Calculated properties

With r2SCAN+rVV10, we obtain for the (110) surface of Cs2AgSbCl6 double perovskite (space group Fm-3m) (ending in half a plane of Cl over Cs2AgSbCl2) a surface energy of 0.30 J/m2.